Simulation summary

With r2SCAN+U, we obtain for NiTiMoO6 (Pbcn) a cell volume V of 380.2 Å³ and a number of atoms in the cell of 36. With r2SCAN+rVV10, we obtain for YNi3Cu2 (P6/mmm, hexagonal) a unit-cell volume (Z = 1) of 80.96 Å³. Calculations on Cs2ZnF5 (P4/mmm, tetragonal) with LDA yield a cell volume V of 151.1 Å³ and a number of formula units Z of 1. With PET-OMAD-S (machine-learned potential), we obtain for ZrVC2 (P4/mmm) a volume of the unit cell (Z = 1) of 43.32 Å³. Calculations on Ga4Se3S (P3m1) with PET-MAD-S 1.6+D3(BJ) (machine-learned potential) yield a unit cell volume (8 atoms) of 188.5 Å³. With PET-OMat-S (machine-learned potential), we obtain for Lu10CuAu (I4/mmm, tetragonal) a unit cell volume (Z = 2) of 639.6 Å³ and a volume per atom of 26.65 Å³. Calculations on MgInSnSb (P4mm) with SevenNet-l3i5 (machine-learned potential) yield a unit cell volume of 104.6 Å³ and a number of atoms in the cell of 4. With PBEsol, we obtain for Ag7In2Sn (Cm, monoclinic) a unit cell volume of 365.6 Å³, a number of atoms in the cell of 20 and a volume per atom of 18.28 Å³. With PBEsol, we obtain for silver(I) sulfide (Pn-3m, cubic) a unit cell volume (Z = 2) of 151.0 Å³ and a volume per atom of 25.16 Å³. Calculations on Ni2GeSi (Pmm2, orthorhombic) with PBEsol yield a unit cell volume of 48.33 Å³ and a number of formula units Z of 1. With PBEsol, we obtain for aluminium arsenate (I-4, tetragonal) a unit cell volume of 198.5 Å³ and a number of formula units Z of 2. With r²SCAN, we obtain for CdSnAs2 (P-4m2) a volume of the unit cell (4 atoms) of 113.3 Å³. Calculations on fluorite-type nickel disilicide with AM05 yield a cell volume V (Z = 4) of 156.5 Å³. Calculations on MgPdZnGa2 (P21/m, monoclinic) with r²SCAN yield a cell volume (10 atoms) of 168.2 Å³ and a volume per atom of 16.82 Å³. With r2SCANh, we obtain for RuIn3 (P42/mnm, tetragonal) a conventional cell volume (Z = 4) of 356.5 Å³. Calculations on Nb3O (R-3c, rhombohedral) with r²SCAN yield a unit cell volume (hexagonal axes) of 357.1 Å³, a number of formula units Z of 6 and a volume per atom of 14.88 Å³.